First-principles data

We ran LDA on cubic CuGaGe in F-43m and found that its DOS near E_F (about ±0.2 eV) is 0.317 states/eV per atom, its Fermi velocity averaged over the Fermi surface is 11.22 10⁵ m/s, its VRH shear modulus G is 28.20 GPa, its polycrystalline Young's modulus (Hill) is 77.63 GPa, its C11 is 134.0 GPa and its C12 is 90.28 GPa. We ran r²SCAN+U on orthorhombic NiScAlO4 in Imma and found that its cell volume per atom is 10 A^3/atom.